DFT results

r2SCAN meta-GGA gives YHfB<sub>3</sub>Sb (space group P-6m2) a net magnetic moment of 0.00 μB per formula unit.
DFT (PBE) gives CuFeSeTe (space group Pmm2) a net moment per formula unit of 0.00 μB.
DFT (PBEsol) gives Eu4Sb2O (space group I4/mmm) a net magnetic moment of 27.98 μB/formula unit.
r2SCAN meta-GGA predicts that Ba<sub>3</sub>ZnO<sub>4</sub> (space group R-3c) has a total magnetic moment of 0.00 μB per formula unit.
HSE06 hybrid DFT predicts that Ga<sub>2</sub>Se<sub>5</sub> (space group I4/m) has a magnetic moment of 0.00 μB/formula unit.
r2SCAN meta-GGA gives Fe2AlO4 spinel (space group Fd-3m) a magnetic moment of 9.00 μB per formula unit.
r2SCAN+rVV10 gives Tb6NiBr10 (space group P-1) (remark: 4f moments left out) a total magnetic moment per formula unit of 0.00 μB.
DFT (PBE) gives chromium antimonate (space group Cmmm) a magnetic moment per formula unit of 0.00 μB.
r2SCAN+rVV10 predicts that chalcopyrite silver indium sulfide has a total spin moment of 0.00 μB/formula unit.
r2SCAN meta-GGA gives TlCuHfSe3 (space group Cmcm) a magnetic moment of 0.00 μB per formula unit.
r2SCAN+U+rVV10 predicts that Rb2LiCoBr6 (space group P-3m1) has a magnetic moment of 0.00 μB per formula unit.
WC predicts that CrVO4-type ferric vanadate (remark: other calculations of this phase find no net moment) has a total spin moment of 4.73 μB/formula unit.
r2SCAN meta-GGA predicts that Sc<sub>2</sub>Zr<sub>2</sub>MoTc<sub>7</sub> (space group P3m1) has a total magnetic moment of 0.00 μB/formula unit.
r2SCAN meta-GGA predicts that Be<sub>4</sub>BN (space group I4<sub>1</sub>/amd) has a net moment m per formula unit of 0.00 μ_B.
DFT (PBE) predicts that B19 MgCd has a magnetic moment of 0.00 μB per formula unit.
DFT (PBE) predicts that Ag<sub>2</sub>MnO<sub>3</sub> (space group C2/m) has a total spin moment of 0.00 μB per formula unit.